Computed values

Within r2SCAN, MnRh6Zn5 (space group Cmmm) is found to have a formation energy relative to the convex hull of 0.0 meV/atom, an atomization energy per atom of 4.05 eV per atom, an electronic density of states at the Fermi level N(E_F) of 0.54 per eV per atom, an unenhanced Sommerfeld coefficient γ of 15.4 mJ/(mol K²) and a density ρ of 10.36 g/cm³.

ikunolite (Bi4S3) was studied in r²SCAN+rVV10, where its 50 K vibrational entropy equals 65.1 J/(mol K), its 100 K vibrational entropy equals 142.1 J/(mol K), its 200 K vibrational entropy equals 246.4 J/(mol K), its 298 K vibrational entropy equals 312.2 J/(mol K), its 600 K vibrational entropy equals 432.6 J/(mol K) and its 1000 K vibrational entropy equals 520.8 J/(mol K).

Co4RuSc5 (space group P4/mmm) was studied in r2SCAN, where its formation energy relative to the convex hull equals 3 meV/atom, its atomization energy per atom equals 4.89 eV per atom, its electronic density of states at the Fermi level N(E_F) equals 0.32 per eV per atom, its unenhanced Sommerfeld coefficient γ equals 7.6 mJ/(mol K²) and its density ρ equals 5.94 g/cm³.

Within r2SCAN, Cu2Al3 with Pt on 4 of 8 Cu sites is found to have a (V_compound − V_elements)/V_elements of 3.41 %, an energy of formation ΔE_f of -0.660 eV/atom and a ΔE vs. competing phases of 0.015 eV/atom.

Within r2SCAN, AgIrO6Sb (space group P-31c) is found to have a formation energy relative to the convex hull of 74 meV/atom, an atomization energy per atom of 4.17 eV per atom, an electronic density of states at the Fermi level N(E_F) of 0.22 per eV per atom, an unenhanced Sommerfeld coefficient γ of 4.68 mJ/(mol K²), a density ρ of 7.54 g/cm³ and a formation energy with SOC of -0.893 eV per atom.

Within r²SCAN+U, quasi-harmonic to first order, at constant pressure, with the electrons' part, if any, MoO3Y (space group Pnma) is found to have a C_P (r²SCAN+U, T = 300 K) of 100.5 J/(mol K).

Within r2SCAN, Ga5Ti6W (space group C2/m) is found to have a formation energy relative to the convex hull of 42 meV/atom, an atomization energy per atom of 4.63 eV per atom, an electronic density of states at the Fermi level N(E_F) of 0.74 per eV per atom, an unenhanced Sommerfeld coefficient γ of 20.8 mJ/(mol K²), a density ρ of 7.29 g/cm³ and a formation energy with SOC of -0.433 eV per atom.

O6PdSrW (space group P312) was studied in r2SCAN, where its C_V,m at 50 K equals 33.3 J/(mol K), its C_V,m at 100 K equals 74.7 J/(mol K), its C_V,m at 200 K equals 134.1 J/(mol K), its C_V,m at 298 K equals 169.2 J/(mol K), its C_V,m at 600 K equals 207.0 J/(mol K) and its C_V,m at 1000 K equals 217.8 J/(mol K).

Within PBEsol+DMFT, MoPt2 (space group Immm) (under uniaxial strain of -1.5% in the [100] direction) is found to have an electronic specific heat coefficient of 4.668 mJ/(mol K²).

Ir6La4O19 (space group I23) was studied in r²SCAN, quasi-harmonic to first order, at constant pressure, with the electrons' part, if any, where its heat capacity at constant pressure at 300 K (r2SCAN) equals 571 J/(mol K).

Within r2SCAN, amorphous Co83B17 (remark: a learned potential made the glass; some cells are partly ordered) is found to have a phonon entropy at 300 K of 3.13 k_B per atom and a ZPE of 46.4 meV/atom.

Within r²SCAN+rVV10, amorphous 47.7Li2O-52.3B2O3 (mol%) (remark: a learned potential made the glass) is found to have a phonon entropy at 300 K of 1.58 k_B per atom and a ZPE of 110 meV/atom.